When Sc₂PdGa₂ (P4/mbm, no. 127) is calculated with DFT (r2SCAN), the unit cell volume is 180.4 Å³ and the number of atoms in the cell is 10.

When LaSc2Al3 (P4/mmm) is calculated with rMS-RPBEl, the conventional cell volume is 132.8 Å³, the number of atoms in the cell is 6 and the volume per atom is 22.13 Å³.

When AuRhGe₂S₆ (C2/c, no. 15) is calculated with r²SCAN+rVV10, the volume of the unit cell (40 atoms) is 844.8 Å³.

We ran DFT (r2SCAN) on EuScSb (I4/mmm, no. 139) and found that its volume of the unit cell (Z = 4) is 343.2 Å³ and its volume per atom is 28.60 Å³.

We ran DFT (r2SCAN) on Co₂NiGa₄ (I4/mmm, no. 139) and found that its unit cell volume is 183.0 Å³, its number of formula units Z is 2 and its volume per atom is 13.07 Å³.

We ran DFT (r2SCAN) on CaBeSi (P6₃/mmc, no. 194) and found that its unit cell volume (Z = 2) is 114.0 Å³ and its volume per atom is 19.00 Å³.

When Mn₄As₃ (C2/m, no. 12) is calculated with DFT (r2SCAN), the volume of the conventional unit cell is 479.1 Å³ and the number of formula units Z is 4.

When Ag₂CdAlTe₄ (C2, no. 5) is calculated with MACE-MPA-0 (machine-learned potential), the cell volume (16 atoms) is 535.7 Å³.

When Co₃Ni₂₀P₆ (Fm3̄m, no. 225) is calculated with DFT (PBE), the unit-cell volume is 1320 Å³ and the number of formula units Z is 4.

When Sr₂CuN₂ (I4/mmm, no. 139) is calculated with DFT (r2SCAN), the cell volume V (10 atoms) is 182.1 Å³.

When TaW₄C₄N (Amm2, no. 38) is calculated with DFT (r2SCAN), the conventional cell volume is 209.8 Å³ and the number of atoms in the cell is 20.

We ran DFT (r2SCAN) on Pr₂PbN (P6₃/mmc, no. 194) and found that its cell volume V is 198.1 Å³ and its number of atoms in the cell is 8.

We ran DFT (PBEsol) on ZrTi3C4 (Cmmm) and found that its unit-cell volume is 170.2 Å³, its number of formula units Z is 2 and its volume per atom is 10.64 Å³.

We ran DFT (PBE) on ilmenite-type ZnSiO3 (R-3) and found that its unit cell volume (hexagonal axes, Z = 6) is 280.4 Å³ and its volume per atom is 9.348 Å³.

We ran hybrid DFT (HSE06) on La2Hf2O7 (C2/m) and found that its unit cell volume is 396.9 Å³ and its number of formula units Z is 2.

When MgSn₃O₄ (I4mm, no. 107) is calculated with SevenNet-0+D3(BJ) (machine-learned potential), the cell volume (16 atoms) is 270.1 Å³.

We ran DFT (r2SCAN) on YScSi₂ (Amm2, no. 38) and found that its volume of the conventional unit cell (Z = 2) is 159.9 Å³ and its volume per atom is 19.98 Å³.

When Mg7Ag13 (P2/m) is calculated with DFT (r2SCAN), the unit-cell volume (20 atoms) is 357.4 Å³ and the volume per atom is 17.87 Å³.

We ran DFT (r2SCAN) on ZrOsAs (F4̄3m, no. 216) and found that its conventional cell volume (Z = 4) is 230.0 Å³.

We ran r²SCAN+U+rVV10 on Tl2AgMoCl6 (R-3m) and found that its cell volume (hexagonal axes) is 1604 Å³, its number of formula units Z is 6 and its volume per atom is 26.73 Å³.

We ran DFT-LDA on AgZrZn2 (Amm2) and found that its unit cell volume is 128.3 Å³ and its number of atoms in the cell is 8.

We ran DFT-LDA on O (P42/mnm) and found that its cell volume is 59.73 Å³ and its number of atoms in the cell is 4.

When MgCuAl2 (Cmcm) is calculated with DFT (r2SCAN), the volume of the conventional unit cell is 259.5 Å³ and the number of atoms in the cell is 16.

We ran r²SCAN+U on Ge₂MoO₆ (Pbcn, no. 60) and found that its cell volume is 355.3 Å³ and its number of atoms in the cell is 36.

When MgNi₂ (Pnma, no. 62) is calculated with r²SCAN+rVV10, the unit cell volume (12 atoms) is 146.4 Å³ and the volume per atom is 12.20 Å³.

We ran PET-MAD-S 1.6 (machine-learned potential) on Li₇VAs₄ (C2/c, no. 15) and found that its unit cell volume is 856.9 Å³ and its number of formula units Z is 4.

We ran DFT (PBE) on In₃AlSb₄ (Pmm2, no. 25) and found that its volume of the unit cell is 278.6 Å³ and its number of formula units Z is 1.

We ran DFT (r2SCAN) on ScZrNi₄Ga₂ (P6̄m2, no. 187) and found that its cell volume V (8 atoms) is 114.5 Å³.

When Ag2In2GaSn3 (C222) is calculated with DFT (PBEsol), the cell volume V (16 atoms) is 359.9 Å³ and the volume per atom is 22.49 Å³.

When ErZn2 (Imma) is calculated with DFT (PBEsol), the unit cell volume is 222.8 Å³ and the number of formula units Z is 4.

We ran r²SCAN+rVV10 on CaGaF₅ (C2/c, no. 15) and found that its unit cell volume is 386.4 Å³ and its number of atoms in the cell is 28.

We ran DFT (r2SCAN) on B2 ScRh (Pm-3m) and found that its cell volume is 33.08 Å³ and its number of formula units Z is 1.